Simulation summary

r2SCAN run on CaCuMgF6 (P-31c) finished: hull distance = 54 meV per atom, E_coh per atom = 4.70 eV atom⁻¹, ρ_calc = 3.52 g cm⁻³
r²SCAN+rVV10 run on C₃H₅N₂NaO₄S (P2₁/c) finished: hull distance = 185 meV per atom, E_coh per atom = 4.47 eV atom⁻¹, ρ_calc = 1.96 g cm⁻³
r2SCAN run on γ-TeO₂ finished: hull distance = 0.0 meV per atom, E_coh per atom = 3.71 eV atom⁻¹, ρ_calc = 5.58 g cm⁻³, SOC-corrected formation energy = -1.038 eV atom⁻¹; vs measured: TeO2 (P41212): cohesive energy 3.57 eV per atom (heats of formation), formation enthalpy -322.6 kJ/mol (298 K); TeO2 (phase not stated): density 5.91 g/cm³ (one of two forms listed, form not named)
r²SCAN+rVV10 run on Sr2ZnSbAs (P21/m) finished: hull distance = 41 meV per atom, E_coh per atom = 3.33 eV atom⁻¹, ρ_calc = 4.74 g cm⁻³, SOC-corrected formation energy = -1.047 eV atom⁻¹